Simulation summary

DFT (r2SCAN) predicts that SrGe7N10 in Pc has a net moment of 0.00 μB/formula unit.

DFT (PBEsol) predicts that Ti3HfMn4 in Fmmm (remark: another spin order may be lower) has a total spin moment of 2.71 μB per formula unit.

PBEsol+SOC predicts that La2Co4Sb3As in Amm2 (remark: another spin order may be lower) has a magnetic moment per formula unit of 3.39 μB.

DFT (r2SCAN) predicts that BaCdAs in Cmc2_1 has a total magnetic moment of 0.00 μB per formula unit.